Calculated properties

With r2SCAN, we obtain for La8CO4N3 (space group R-3m) a unit-cell volume (hexagonal axes) of 869.8 Å³, a number of atoms in the cell of 48 and a volume per atom of 18.12 Å³.